crystal & method & result \\
\hline
monoclinic Ga$_2$S$_3$ (010)/cubic Si (100) interface & r2SCAN+rVV10 & minimum distance across the interface d$_{min}$ 2.19 Å; interfacial dipole shift 0.62 eV \\
cubic Mo$_3$Si (111)/rhombohedral Bi$_2$Se$_3$ (0001) interface & r2SCAN+rVV10 & minimum distance across the interface d$_{min}$ 2.54 Å; interfacial dipole shift -0.960 eV \\
P-3m1 Ta2C(0001) on F-43m CdTe(110) & r2SCAN+rVV10 & minimum distance across the interface d$_{min}$ 2.76 Å; interfacial dipole shift 0.959 eV \\
hexagonal close-packed Lu (10$\bar{1}$0)/t-ZrO$_2$ (001) interface, lattice match 2 & r2SCAN+rVV10 & minimum distance across the interface d$_{min}$ 2.01 Å; interfacial dipole shift -0.628 eV \\
tetragonal Ba$_2$HfS$_4$ (001)/cubic Si (111) interface, lattice match 3 & r2SCAN+rVV10 & minimum distance across the interface d$_{min}$ 2.20 Å \\
cubic LaZn (100)/orthorhombic TaVO$_5$ (100) interface & r2SCAN+rVV10 & minimum distance across the interface d$_{min}$ 2.05 Å; interfacial dipole shift -3.12 eV \\
tetragonal TaMoN (001)/cubic FeSi (100) interface & r2SCAN+rVV10 & minimum distance across the interface d$_{min}$ 1.97 Å; interfacial dipole shift -1.84 eV \\
tetragonal Ti$_5$Te$_4$ (110)/cubic BaS (100) interface & r2SCAN+rVV10 & minimum distance across the interface d$_{min}$ 2.53 Å; interfacial dipole shift 1.13 eV \\
Fe2P-type Pd$_2$Si (10$\bar{1}$0)/cubic AlAs (110) interface & r2SCAN+rVV10 & minimum distance across the interface d$_{min}$ 2.39 Å \\
SiO$_2$ (101) (P4$_1$2$_1$2)/monoclinic Ta$_2$O$_5$ (100) interface & r2SCAN+rVV10 & minimum distance across the interface d$_{min}$ 1.64 Å \\
fcc Cu (100)/tetragonal BaO$_2$ (001) interface & r2SCAN+rVV10 & minimum distance across the interface d$_{min}$ 1.94 Å; interfacial dipole shift 0.575 eV \\
cubic ZnTe (110)/SiO$_2$ (100) (P4$_1$2$_1$2) interface & r2SCAN+rVV10 & minimum distance across the interface d$_{min}$ 1.83 Å \\
I41/amd Mo2N(001) on F-43m TmNiSb(100), fit 3 & r2SCAN+rVV10 & minimum distance across the interface d$_{min}$ 2.34 Å; interfacial dipole shift 0.0303 eV \\
trigonal SnSe$_2$ (0001)/cubic Si (100) interface, lattice match 3 & r2SCAN+rVV10 & minimum distance across the interface d$_{min}$ 2.37 Å; interfacial dipole shift 0.772 eV \\
cubic ZrN (100)/NaCl-type KI (100) interface & r2SCAN+rVV10 & minimum distance across the interface d$_{min}$ 3.28 Å; interfacial dipole shift 0.60 eV \\
Pm-3m YMg(110) on Fd-3m Ca2Nb2O7(110) & r2SCAN+rVV10 & minimum distance across the interface d$_{min}$ 2.06 Å; interfacial dipole shift 0.0452 eV \\
rhombohedral SrSn$_2$As$_2$ (0001)/hexagonal SrIn$_2$P$_2$ (0001) interface & r2SCAN+rVV10 & minimum distance across the interface d$_{min}$ 3.30 Å; interfacial dipole shift -1.02 eV \\
I4/mcm Zr2Ni(110) on P212121 GeF2(101) & r2SCAN+rVV10 & minimum distance across the interface d$_{min}$ 2.12 Å; interfacial dipole shift -0.88 eV \\
tetragonal TiAl$_3$ (101)/hexagonal CdS (10$\bar{1}$0) interface, lattice match 2 & r2SCAN+rVV10 & minimum distance across the interface d$_{min}$ 2.26 Å; interfacial dipole shift -0.120 eV \\
tetragonal VNi$_3$ (101)/cubic AlAs (110) interface, lattice match 2 & r2SCAN+rVV10 & minimum distance across the interface d$_{min}$ 2.28 Å; interfacial dipole shift 0.115 eV \\
tetragonal Pt$_2$Si (112)/tetragonal Zn$_3$P$_2$ (100) interface & r2SCAN+rVV10 & minimum distance across the interface d$_{min}$ 2.39 Å; interfacial dipole shift 0.93 eV \\
hexagonal Yb3Si5 (10-10)/cubic rubidium hexachloroplatinate (111) junction & r2SCAN+rVV10 & minimum distance across the interface d$_{min}$ 2.60 Å; interfacial dipole shift -2.03 eV \\
face-centered cubic Al (100)/tetragonal BaHfN$_2$ (001) interface, lattice match 2 & r2SCAN+rVV10 & minimum distance across the interface d$_{min}$ 3.92 Å; interfacial dipole shift 2.38 eV \\
hexagonal Zr (10$\bar{1}$0)/trigonal BaMg$_2$As$_2$ (10$\bar{1}$1) interface, lattice match 3 & r2SCAN+rVV10 & minimum distance across the interface d$_{min}$ 2.78 Å; interfacial dipole shift 1.41 eV \\